Calculations on Na2AgTlBr3Cl3 (P1) with DFT (r2SCAN) yield a unit cell volume (Z = 1) of 274.0 Å³.
With hybrid DFT (HSE06), we obtain for RbCrVO3F3 (P2_1/m) a unit cell volume of 514.8 Å³ and a number of formula units Z of 4.
With DFT (LDA), we obtain for zinc blende InAs (F-43m) a unit cell volume of 218.2 Å³ and a number of atoms in the cell of 8.
With rev-vdW-DF2, we obtain for LaIr2Sn2 (I4/mmm) a unit cell volume of 227.0 Å³ and a number of formula units Z of 2.
With DFT (r2SCAN), we obtain for Sr2RhNiSi2 (P-4m2) a unit cell volume of 143.8 Å³ and a number of formula units Z of 1.
With DFT-PBEsol, we obtain for gamma-FeSi2 a unit cell volume of 154.0 Å³, a number of formula units Z of 4 and a volume per atom of 12.83 Å³.
With hybrid DFT (HSE06), we obtain for CaAs2 (P21/m) a unit cell volume (6 atoms) of 138.3 Å³.
Calculations on Ba3Ag2Cd2As4 (P-3m1) with DFT (r2SCAN) yield a unit cell volume of 306.0 Å³, a number of formula units Z of 1 and a volume per atom of 27.82 Å³.
With DFT (r2SCAN), we obtain for LiTi3O5 (Cm) a unit cell volume (Z = 2) of 173.3 Å³.
Calculations on MgGeTeO6 (P-31c) with hybrid DFT (HSE06) yield a unit cell volume of 194.6 Å³ and a number of atoms in the cell of 18.
With DFT-PBEsol, we obtain for VGa2O4 (Imma) a unit cell volume of 295.7 Å³, a number of formula units Z of 4 and a volume per atom of 10.56 Å³.
Calculations on AuSbS2 (P2_1/m) with r2SCAN+rVV10 yield a unit cell volume (Z = 2) of 220.4 Å³ and a volume per atom of 27.55 Å³.
Calculations on Mg4Zn3Ga (P4/mmm) with DFT (r2SCAN) yield a unit cell volume (8 atoms) of 141.7 Å³ and a volume per atom of 17.71 Å³.
Calculations on NaSnBi2 (P4/mmm) with WC yield a unit cell volume (Z = 1) of 115.7 Å³.
Calculations on Sc3Ti2Ge3 (P6_3/mcm) with DFT-PBEsol yield a unit cell volume of 283.5 Å³ and a number of atoms in the cell of 16.
With DFT (r2SCAN), we obtain for beta-VO(PO4) (Pnma) a unit cell volume (28 atoms) of 333.2 Å³.
Calculations on LaRh2Be2 (I4/mmm) with DFT (r2SCAN) yield a unit cell volume of 158.4 Å³ and a number of atoms in the cell of 10.
Calculations on Ba2HfPtO6 (Fm-3m) with MS0 yield a unit cell volume (40 atoms) of 546.4 Å³ and a volume per atom of 13.66 Å³.
With DFT (r2SCAN), we obtain for Hf2GeO2 (P-3m1) a unit cell volume of 72.35 Å³ and a number of formula units Z of 1.
With r2SCAN+rVV10, we obtain for PbHfCl6 (P-31c) a unit cell volume (16 atoms) of 480.2 Å³.
With Stillinger-Weber (force field), we obtain for Cd3Hg2Te5 (Imm2) a unit cell volume of 677.4 Å³, a number of atoms in the cell of 20 and a volume per atom of 33.87 Å³.
With DFT-PBEsol, we obtain for IrSi2 (Fm-3m) a unit cell volume (Z = 4) of 182.6 Å³.
With PBE+D3(BJ), we obtain for GaAlO3 (R3m) a unit cell volume (hexagonal axes) of 155.7 Å³, a number of formula units Z of 3 and a volume per atom of 10.38 Å³.
Calculations on CeZnSi (P6_3/mmc) with DFT-PBE yield a unit cell volume of 125.7 Å³ and a number of atoms in the cell of 6.
Calculations on YIn11N12 (Cmc2_1) with r2SCAN+rVV10 yield a unit cell volume (Z = 4) of 1502 Å³.
With DFT (r2SCAN), we obtain for TiV3O8 (C222) a unit cell volume of 263.1 Å³ and a number of formula units Z of 2.
Calculations on K3GaSb2 (Ibam) with r2SCAN+rVV10 yield a unit cell volume (Z = 4) of 891.4 Å³.
Calculations on Ti3Al (I4/mmm) with PET-MAD-S 1.6 (machine-learned potential) yield a unit cell volume (8 atoms) of 132.9 Å³.
With DFT-PBE, we obtain for Cs2LiLaCl6 (I4/mmm) a unit cell volume (20 atoms) of 637.0 Å³ and a volume per atom of 31.85 Å³.
Calculations on InGa5P6 (Cm) with DFT-PBE yield a unit cell volume of 521.0 Å³ and a number of atoms in the cell of 24.
With DFT-PBEsol, we obtain for MoNbRu2 (P4/mmm) a unit cell volume of 59.44 Å³ and a number of formula units Z of 1.
Calculations on Li (Im-3m) with PET-OMat-S (machine-learned potential) yield a unit cell volume (2 atoms) of 40.30 Å³.